Calculated properties

1. ZrWSn₂S₈ (C2/m): DFT (r2SCAN) cell volume V 564.4 Å³, number of formula units Z 2
2. MgAuAlS3 (R3m): HSEsol cell volume V (hexagonal axes, 18 atoms) 377.1 Å³